DFT-HSE06 gives an O vacancy (V$_{\mathrm{O}}$) in InGa$_{3}$O$_{6}$ (No. 2) (site multiplicity 2, Wyckoff letter i, coordinates 0.24, 0.32, 0.4) (remark: further charges may be stable) a (2+/0) thermodynamic transition level above the valence band edge of 2.67 eV and a (2+/0) thermodynamic transition level below the conduction band edge of 1.09 eV. r2SCAN+rVV10 with HSE06 band edges gives S on the Al site (S$_{\mathrm{Al}}$) in Ag$_{2}$Al$_{2}$Te$_{3}$S (No. 5) (remark: further charges may be stable) a (−/2−) thermodynamic transition level above the valence band edge of 1.49 eV, a (−/2−) thermodynamic transition level below the conduction band edge of 0.66 eV, a (2−/3−) thermodynamic transition level above the valence band edge of 1.74 eV and a (2−/3−) thermodynamic transition level below the conduction band edge of 0.41 eV. DFT-HSE06 gives F on the O site (F$_{\mathrm{O}}$) in Na$_{5}$Nd$_{4}$Si$_{4}$O$_{16}$F (No. 82) (on the 8g position, fractional coordinates 0.2, 0.77, 0.05) (remark: 4f levels left out) a (+/−) thermodynamic transition level above the valence band edge of 5.13 eV and a (+/−) thermodynamic transition level below the conduction band edge of 1.19 eV. DFT-HSE06 predicts that C on N's site in Ca4TiN4 (P-1) (site 2i at 0.12 0.17 0.57) has a (+/0) thermodynamic transition level above the valence band edge of 0.67 eV, a donor ionization energy (+/0) of 1.82 eV, an acceptor ionization energy (0/−) of 1.34 eV and a (0/−) thermodynamic transition level below the conduction band edge of 1.14 eV. r2SCAN with HSE06 band edges predicts that a Hg vacancy (V$_{\mathrm{Hg}}$) in HgZnS$_{2}$ (No. 8) (2a site at (0, 0, 0)) (remark: further charges may be stable) has a (4+/2+) thermodynamic transition level above the valence band edge of 0.03 eV, a (4+/2+) thermodynamic transition level below the conduction band edge of 1.49 eV, a (2+/0) thermodynamic transition level above the valence band edge of 0.44 eV, a (2+/0) thermodynamic transition level below the conduction band edge of 1.08 eV, a (0/2−) thermodynamic transition level above the valence band edge of 0.60 eV and a (0/2−) thermodynamic transition level below the conduction band edge of 0.92 eV. r2SCAN with HSE06 band edges gives a Si dopant on a Sb site (Si$_{\mathrm{Sb}}$) in double perovskite Ba$_{2}$DySbO$_{6}$ (remark: further charges may be stable; 4f levels left out) an acceptor ionization energy (0/−) of 1.42 eV and a (0/−) thermodynamic transition level below the conduction band edge of 4.21 eV. DD-RSH-CAM predicts that Si on the S site (Si$_{\mathrm{S}}$) in HP3-SiS$_{2}$ (remark: further charges may be stable) has an acceptor ionization energy (0/−) of 3.06 eV, a (0/−) thermodynamic transition level below the conduction band edge of 1.84 eV, a (−/2−) thermodynamic transition level above the valence band edge of 4.55 eV and a (−/2−) thermodynamic transition level below the conduction band edge of 0.36 eV. DFT-HSE06 gives an Al vacancy (V$_{\mathrm{Al}}$) in LaAlO$_{3}$ (No. 63) (4c lattice site at (0, 0.41, 0.25) in reduced coordinates) a (3+/2+) thermodynamic transition level above the valence band edge of 1.24 eV, a (3+/2+) thermodynamic transition level below the conduction band edge of 4.85 eV, a (2+/+) thermodynamic transition level below the conduction band edge of 4.56 eV, a (+/−) thermodynamic transition level above the valence band edge of 2.03 eV and a (+/−) thermodynamic transition level below the conduction band edge of 4.05 eV.